With BSE on r2SCAN, we obtain for BeCH4Cl2 [Ama2, #40] a Be K-edge XLD of 18.000 Mb and a BSE depth of the lowest-energy Be K-edge XAS peak below the CBM of 3.7 eV.